We ran DFT-r2SCAN on a (110)-oriented tetragonal AgMg$_{2}$AlS$_{4}$ surface (space group I-42m) (AgAlS$_{2}$ termination above S, from the bulk band edges) and found that its surface electron affinity is 3.50 eV. We ran DFT-r2SCAN on the (0001) surface of SrCaF4 (space group R-3m) (ending in F over Sr, from the bulk band edges) and found that its surface electron affinity is 0.59 eV. We ran DFT-HSE06 on a (001)-oriented triclinic Ge$_{7}$Si$_{25}$ surface (space group P1) (Ge$_{2}$Si$_{2}$ termination above GeSi$_{3}$, Ge$_{2}$Si$_{2}$ and 4 Si, from the bulk band edges) and found that its surface electron affinity is 4.00 eV. We ran DFT-HSE06 on a (110)-oriented monoclinic Ag$_{2}$HgGeSeS$_{3}$ surface (space group Cm) (a half layer of Hg termination above Se, from the bulk band edges) and found that its surface electron affinity is 4.85 eV. When a (40-1)-oriented monoclinic Li$_{2}$Nb$_{4}$O$_{11}$ surface (space group C2/m) (O termination above Li (out of LiO), a half layer of Nb, 2 O, O (out of LiO) and Nb, from the bulk band edges) is calculated with r²SCAN+rVV10, the surface electron affinity is 4.43 eV. When a (101)-oriented tetragonal AgCd$_{2}$InS$_{4}$ surface (space group I-42m) (a half layer of Ag termination above S, from the bulk band edges) is calculated with DFT-HSE06, the surface electron affinity is 4.70 eV. We ran DFT-HSE06 on a (001)-oriented monoclinic Cu$_{2}$Ga$_{2}$Se$_{3}$S surface (space group C2) (Cu termination above Se, from the bulk band edges) and found that its surface electron affinity is 4.04 eV. We ran DFT-PBEsol on a (11-20)-oriented rhombohedral Zn$_{2}$In$_{2}$O$_{5}$ surface (space group R3m) (slab thickness = 6.9 Å) and found that its surface electron affinity is 4.90 eV. We ran DFT-r2SCAN on the (101) surface of BiMnS2Cl (space group Pnma) (ending in Cl over S, from the bulk band edges) and found that its surface electron affinity is 3.90 eV. We ran r²SCAN+rVV10 on the (10-11) surface of RbMgCl3 (space group P63/mmc) (ending in Rb (out of RbCl) over RbCl3, RbCl and Mg, from the bulk band edges) and found that its surface electron affinity is 0.53 eV. We ran DFT-HSE06 on the (10-17) surface of SrCaO2 (space group R-3m) (ending in half a plane of Sr over O, from the bulk band edges) and found that its surface electron affinity is -0.88 eV. We ran DFT-r2SCAN on a (101)-oriented tetragonal Cu$_{2}$InGaS$_{4}$ surface (space group I-4) (S termination above In, S and Ga, from the bulk band edges) and found that its surface electron affinity is 4.51 eV. When a (110)-oriented orthorhombic ordered Cd$_{0.75}$Hg$_{0.25}$Se surface (space group Pmc2$_{1}$) (slab thickness = 11.3 Å) is calculated with DFT-PBEsol, the surface electron affinity is 4.56 eV. When the (011) surface of BaTeO3 (space group P21/m) (ending in Te over O, from the bulk band edges) is calculated with DFT-r2SCAN, the surface electron affinity is 2.27 eV. We ran DFT-HSE06 on a (01-12)-oriented rhombohedral Ba$_{3}$Sc$_{4}$O$_{9}$ surface (space group R-3) (O termination above Ba, from the bulk band edges) and found that its surface electron affinity is 0.02 eV. We ran DFT-PBEsol on the (110) facet of tetragonal cadmium germanium nitride (CdGeN$_{2}$) (space group I-42d) (slab thickness = 3.5 Å) and found that its surface electron affinity is 4.24 eV. When a (001)-oriented tetragonal Ca$_{3}$MgTe$_{4}$ surface (space group P4/mmm) (CaTe termination above MgTe, from the bulk band edges) is calculated with DFT-HSE06, the surface electron affinity is 2.38 eV. We ran SG4 on a (110)-oriented cubic Cs$_{2}$KRhCl$_{6}$ surface (space group Fm-3m) (slab thickness = 7.4 Å) and found that its surface electron affinity is 3.41 eV. When a (10-12)-oriented trigonal MnSnVF$_{6}$ surface (space group P-31c) (2 F termination above 2 F and MnV, from the bulk band edges) is calculated with r²SCAN+U, the surface electron affinity is 2.36 eV. When the (101) facet of tetragonal Sc$_{2}$VO$_{4}$(AsO$_{4}$) (space group I-4m2) (Sc termination above 2 O, O and OAs, from the bulk band edges) is calculated with DFT-HSE06, the surface electron affinity is 3.01 eV. When a (1110)-oriented tetragonal ordered ZnTe$_{0.2}$Se$_{0.8}$ surface (space group I-4m2) (Zn$_{5}$TeSe$_{4}$ termination above Zn$_{5}$TeSe$_{4}$, from the bulk band edges) is calculated with DFT-r2SCAN, the surface electron affinity is 4.06 eV. When an isolated sheet of monoclinic ScSbSe$_{2}$Te (space group Cm) (thickness of 2 layers) is calculated with HISS+SOC (remark: doubtful), the surface electron affinity is 3.52 eV. When a (10-10)-oriented trigonal LaInTeO$_{6}$ surface (space group P312) (In termination above 2 O, from the bulk band edges) is calculated with DFT-r2SCAN, the surface electron affinity is 2.95 eV. We ran DFT-r2SCAN on the (010) surface of BeSiAsP (space group Cc) (ending in SiAs over BeP, from the bulk band edges) and found that its surface electron affinity is 4.16 eV. We ran DFT-HSE06 on a (101)-oriented tetragonal Be$_{2}$SnGeP$_{4}$ surface (space group I-4) (P termination above Be, from the bulk band edges) and found that its surface electron affinity is 3.86 eV. We ran DFT-r2SCAN on a (11-20)-oriented rhombohedral ordered AlAs$_{0.4}$Sb$_{0.6}$ surface (space group R3m) (slab thickness = 4.2 Å) and found that its surface electron affinity is 3.66 eV. When the (10-1) facet of monoclinic Gd(SO$_{4}$)(OH) (space group P2$_{1}$/c) (O (out of O$_{4}$H$_{2}$) termination above O (out of GdO), S, O, Gd (out of GdO), O, O$_{3}$H$_{2}$ (out of O$_{4}$H$_{2}$) and O, from the bulk band edges) is calculated with DFT-r2SCAN, the surface electron affinity is 3.35 eV. When the (110) surface of K5AuCl4 (space group C2/m) (12.6 Å film) is calculated with HSE12s+SOC, the surface electron affinity is 1.53 eV. When a (101)-oriented orthorhombic DyAsTe surface (space group Pnma) (DyTe termination above Te, from the bulk band edges) is calculated with DFT-r2SCAN (remark: 4f levels left out), the surface electron affinity is 3.88 eV. When the (001) surface of MgSi2O5 (space group Cmcm) (14.4 Å film) is calculated with HSE12s, the surface electron affinity is 3.14 eV. We ran r²SCAN+rVV10 on the (001) surface of BiTe2 (space group C2/m) (ending in Te over Bi, from the bulk band edges) and found that its surface electron affinity is 4.18 eV. When a (100)-oriented triclinic CuNbO$_{3}$F surface (space group P-1) (F termination above CuNbO$_{2}$, from the bulk band edges) is calculated with DFT-r2SCAN, the surface electron affinity is 5.85 eV.